DFT results

With r²SCAN+U, we obtain for cubic Bi₂Co₂O₇ in Fd3̄m a reflectance at 450 nm of 21 %, a reflectance at 550 nm of 21 %, a reflectance at 633 nm of 38 % and a reflectance at 650 nm of 40 %. With r²SCAN, we obtain for Sc3Au2Al3 in P-62m a reflectance at 450 nm of 54 %, a reflectance at 550 nm of 56 %, a reflectance at 633 nm of 57 % and a reflectance at 650 nm of 57 %. Calculations on orthorhombic Y₃AlSi₃ in Cmcm with r²SCAN yield a reflectance at 450 nm of 46 %, a reflectance at 550 nm of 46 %, a reflectance at 633 nm of 50 % and a reflectance at 650 nm of 51 %. With r²SCAN, we obtain for Ni2Si in P-62m a reflectance at 450 nm of 46 %, a reflectance at 550 nm of 51 %, a reflectance at 633 nm of 57 % and a reflectance at 650 nm of 57 %. Calculations on tetragonal Y₂Ir₃PdGa₄ in P4̄m2 with r²SCAN yield a reflectance at 450 nm of 56 %, a reflectance at 550 nm of 53 %, a reflectance at 633 nm of 52 % and a reflectance at 650 nm of 54 %. Calculations on tetragonal Pd₄CuGaAs in P4/mmm with r²SCAN yield a reflectance at 450 nm of 51 %, a reflectance at 550 nm of 58 %, a reflectance at 633 nm of 58 % and a reflectance at 650 nm of 58 %. With r²SCAN, we obtain for rhombohedral CuZnS₂ in R3m a reflectance at 450 nm of 8 %, a reflectance at 550 nm of 3 %, a reflectance at 633 nm of 32 % and a reflectance at 650 nm of 48 %. With r²SCAN, we obtain for monoclinic MgPt₂Si₂ in C2/m a reflectance at 450 nm of 43 %, a reflectance at 550 nm of 47 %, a reflectance at 633 nm of 48 % and a reflectance at 650 nm of 49 %. Calculations on tetragonal Ba₂Pd₃InSb₄ in P4̄m2 with r²SCAN+rVV10 yield a reflectance at 450 nm of 41 %, a reflectance at 550 nm of 42 %, a reflectance at 633 nm of 44 % and a reflectance at 650 nm of 44 %. With r²SCAN, we obtain for tetragonal LaPd₃B in P4mm a reflectance at 450 nm of 49 %, a reflectance at 550 nm of 49 %, a reflectance at 633 nm of 56 % and a reflectance at 650 nm of 56 %. With r²SCAN, we obtain for orthorhombic YMg₂Ir in Cmcm a reflectance at 450 nm of 49 %, a reflectance at 550 nm of 49 %, a reflectance at 633 nm of 49 % and a reflectance at 650 nm of 50 %. Calculations on Ag2Al in P21/m with r²SCAN yield a reflectance at 450 nm of 63 %, a reflectance at 550 nm of 68 %, a reflectance at 633 nm of 69 % and a reflectance at 650 nm of 69 %. With r²SCAN, we obtain for MnGa2Al6 in P-62m a reflectance at 450 nm of 79 %, a reflectance at 550 nm of 75 %, a reflectance at 633 nm of 74 % and a reflectance at 650 nm of 74 %. Calculations on tetragonal Hg₄Te₃S in P4̄m2 with r²SCAN+rVV10 yield a reflectance at 450 nm of 32 %, a reflectance at 550 nm of 34 %, a reflectance at 633 nm of 37 % and a reflectance at 650 nm of 38 %. With r²SCAN, we obtain for tetragonal Y₂Ir₃AlSi₄ in P4̄m2 a reflectance at 450 nm of 41 %, a reflectance at 550 nm of 46 %, a reflectance at 633 nm of 55 % and a reflectance at 650 nm of 56 %. With r²SCAN, we obtain for orthorhombic Nb₂Pd₈Ga in Immm a reflectance at 450 nm of 62 %, a reflectance at 550 nm of 58 %, a reflectance at 633 nm of 60 % and a reflectance at 650 nm of 60 %. With r²SCAN, we obtain for orthorhombic Sr₄Pt₃Ag in Pmm2 a reflectance at 450 nm of 45 %, a reflectance at 550 nm of 42 %, a reflectance at 633 nm of 45 % and a reflectance at 650 nm of 46 %. With r²SCAN, we obtain for tetragonal YRhZnGe₂ in I4̄m2 a reflectance at 450 nm of 45 %, a reflectance at 550 nm of 48 %, a reflectance at 633 nm of 54 % and a reflectance at 650 nm of 55 %. Calculations on orthorhombic Sc₂Ir₅Sb in Pbam with r²SCAN yield a reflectance at 450 nm of 59 %, a reflectance at 550 nm of 59 %, a reflectance at 633 nm of 57 % and a reflectance at 650 nm of 56 %. With r²SCAN, we obtain for orthorhombic TaPdP₂ in Pnma a reflectance at 450 nm of 46 %, a reflectance at 550 nm of 49 %, a reflectance at 633 nm of 53 % and a reflectance at 650 nm of 54 %. With r²SCAN, we obtain for LaPd2B2C in I4/mmm a reflectance at 450 nm of 39 %, a reflectance at 550 nm of 40 %, a reflectance at 633 nm of 35 % and a reflectance at 650 nm of 34 %. Calculations on tetragonal ScCuIn₂ in I4/mmm with r²SCAN yield a reflectance at 450 nm of 59 %, a reflectance at 550 nm of 61 %, a reflectance at 633 nm of 59 % and a reflectance at 650 nm of 59 %. Calculations on rhombohedral CaNiRh₂Ga₄ in R3̄m with r²SCAN yield a reflectance at 450 nm of 44 %, a reflectance at 550 nm of 52 %, a reflectance at 633 nm of 63 % and a reflectance at 650 nm of 63 %. Calculations on tetragonal V₅Mo₂Rh in I4/mmm with r²SCAN yield a reflectance at 450 nm of 56 %, a reflectance at 550 nm of 58 %, a reflectance at 633 nm of 64 % and a reflectance at 650 nm of 64 %. Calculations on orthorhombic Nb₃B₃C in Cmcm with r²SCAN yield a reflectance at 450 nm of 57 %, a reflectance at 550 nm of 56 %, a reflectance at 633 nm of 58 % and a reflectance at 650 nm of 59 %. With r²SCAN, we obtain for rhombohedral CaY₃Ir₈ in R3m a reflectance at 450 nm of 67 %, a reflectance at 550 nm of 69 %, a reflectance at 633 nm of 70 % and a reflectance at 650 nm of 71 %. Calculations on tetragonal Sr₂Ir₃AgGe₄ in P4̄m2 with r²SCAN yield a reflectance at 450 nm of 46 %, a reflectance at 550 nm of 55 %, a reflectance at 633 nm of 63 % and a reflectance at 650 nm of 65 %. Calculations on tetragonal TiRh₃Ga₂ in P4/mmm with r²SCAN yield a reflectance at 450 nm of 47 %, a reflectance at 550 nm of 51 %, a reflectance at 633 nm of 52 % and a reflectance at 650 nm of 53 %. With r²SCAN, we obtain for tetragonal YSc₅Zn₄ in P4/mmm a reflectance at 450 nm of 47 %, a reflectance at 550 nm of 47 %, a reflectance at 633 nm of 50 % and a reflectance at 650 nm of 50 %. Calculations on orthorhombic Sc₃Ni₄Ge₂Si₂ in Immm with r²SCAN yield a reflectance at 450 nm of 47 %, a reflectance at 550 nm of 49 %, a reflectance at 633 nm of 49 % and a reflectance at 650 nm of 49 %. With r²SCAN, we obtain for tetragonal MgPtIn₄ in I4/mcm a reflectance at 450 nm of 69 %, a reflectance at 550 nm of 67 %, a reflectance at 633 nm of 65 % and a reflectance at 650 nm of 65 %. Calculations on rhombohedral SrIrZnSn in R3m with r²SCAN yield a reflectance at 450 nm of 54 %, a reflectance at 550 nm of 53 %, a reflectance at 633 nm of 59 % and a reflectance at 650 nm of 60 %.